Simulation summary

According to PBEsol+D3(BJ), tetragonal Cd3Mg2S5 (space group I-4m2) has a conventional cell volume of 464.5 Å³ and a number of atoms in the cell of 20.

At the GGA-PBEsol level, tetragonal Al2SbBi (space group P-4m2) shows a conventional cell volume of 122.0 Å³, a number of formula units Z of 1 and a volume per atom of 30.51 Å³.

According to r²SCAN, rhombohedral GaCuAuLa (space group R3m) has a conventional cell volume (hexagonal axes) of 253.1 Å³ and a number of atoms in the cell of 12.

According to GGA-PBEsol, hexagonal TiHfNS (space group P6_3mc) has a conventional cell volume of 103.6 Å³, a number of atoms in the cell of 8 and a volume per atom of 12.95 Å³.